[optB88-vdW] TaN [P63mc]: unit cell volume = 52.41 Å³, number of atoms in the cell = 4
[r²SCAN] hexagonal ZnTiO3: unit cell volume (hexagonal axes, Z = 6) = 309.0 Å³